First-principles data

When the magnesium nickel manganese oxide Mg30NiMnO32 (space group #123) is calculated with DFT (r2SCAN), the average spin moment per Ni atom including induced moments is 1.92 μ_B and the average spin moment per Mn atom including induced moments is 4.91 μ_B.

We ran r²SCAN+U+rVV10 on the cesium iron iodide CsFeI4 (space group #14) and found that its average spin moment per Fe atom including induced moments is 5 μ_B.

When GdSeBr (space group #59) is calculated with r²SCAN+rVV10, the average spin moment per Gd atom including induced moments is 7 μ_B.

We ran r²SCAN+rVV10 on MnC12N4H8Se2Cl2 (space group #2) and found that its average spin moment per Mn atom including induced moments is 5 μ_B.

When NiRhCu2 (space group C2/m) is calculated with DFT (r2SCAN), the average spin moment per Ni atom including induced moments is 0.39 μ_B and the average spin moment per Rh atom including induced moments is 0.46 μ_B.

We ran DFT (r2SCAN) on the titanium copper antimonide Ti2CuSb3 (space group #115) and found that its average spin moment per Ti atom including induced moments is 0.26 μ_B.

When the strontium silver fluoride SrAg2F6 (space group #11) is calculated with DFT (r2SCAN), the average spin moment per Ag atom including induced moments is 1 μ_B.

When the strontium iron titanium oxide Sr2FeTiO6 (space group #123) is calculated with DFT (r2SCAN), the average spin moment per Fe atom including induced moments is 3.92 μ_B.

When Y3Sc3IrSi2 (space group P-62m) is calculated with DFT (r2SCAN), the average spin moment per Y atom including induced moments is 0.22 μ_B and the average spin moment per Sc atom including induced moments is 0.23 μ_B.

When the manganese tungsten oxide Mn2WO5 (space group #15) is calculated with r²SCAN+U, the average spin moment per Mn atom including induced moments is 5 μ_B.

When NaGdTe2 (space group R-3m) is calculated with r²SCAN+rVV10, the average spin moment per Gd atom including induced moments is 7 μ_B.

We ran r²SCAN+U on CsBe2MoF8 (space group R-3) and found that its average spin moment per Mo atom including induced moments is 3 μ_B.

When the silver palladium platinum oxide AgPdPt2O6 (space group #65) is calculated with DFT (r2SCAN), the average spin moment per Ag atom including induced moments is 0.39 μ_B.

We ran r²SCAN+U+rVV10 on CuS2O6F2 (space group #2) and found that its average spin moment per Cu atom including induced moments is 1 μ_B.

We ran r²SCAN+rVV10 on GdTeBr (space group #59) and found that its average spin moment per Gd atom including induced moments is 7 μ_B.

We ran DFT (r2SCAN) on MoCrP (space group Pnma) and found that its average spin moment per Cr atom including induced moments is 1.89 μ_B.

We ran r²SCAN+U on Li2Co(CO3)2 (space group #14) and found that its average spin moment per Co atom including induced moments is 3 μ_B.

When the rubidium tin molybdenum fluoride RbSnMoF6 (space group #74) is calculated with r²SCAN+U, the average spin moment per Mo atom including induced moments is 3 μ_B.

When Sc5GaSi2 (space group I4/mcm) is calculated with DFT (r2SCAN), the average spin moment per Ga atom including induced moments is 0.04 μ_B.

When C10H14MnN4O8 (space group #2) is calculated with r²SCAN+rVV10, the average spin moment per Mn atom including induced moments is 5 μ_B.

When the silver magnesium nickel fluoride Ag2MgNiF6 (space group #225) is calculated with r²SCAN+U, the average spin moment per Ni atom including induced moments is 2 μ_B.

When the hafnium molybdenum oxide HfMoO4 (space group #12) is calculated with r²SCAN+U, the average spin moment per Mo atom including induced moments is 2 μ_B.

When GdAt2Cl (space group #12) is calculated with r²SCAN+rVV10, the average spin moment per Gd atom including induced moments is 7 μ_B.

When the scandium iron nickel silicide ScFeNiSi2 (space group #119) is calculated with DFT (r2SCAN), the average spin moment per Fe atom including induced moments is 1.45 μ_B.